Computed values

Na2SiO2(OH)2·5H2O in P21 / r2SCAN+rVV10 / energy above hull 0.0 meV/atom / cohesive energy 3.99 eV/atom / density 1.92 g/cm³ [lab value: Na2SiO3(H2O)6 (phase not stated): density = 1.807 g/cm³]
monoclinic CsNa3LiCa2Lu9O18 in Cm, No. 8 / r2SCAN meta-GGA / formation energy -3.3 eV per atom